Calculated properties

| compound | space group | system | functional | solution energy of Zn on the Ti site [eV] | solution energy of Zn on the Ti site at saturation [eV] | relaxation volume of Zn on the Ti site [Å3] |
|---|---|---|---|---|---|---|
| titanium tantalum carbide TiTa3C4 | No. 221 | dilute-limit Zn incorporation | r²SCAN | 2.44 | 2.44 | 1.2 |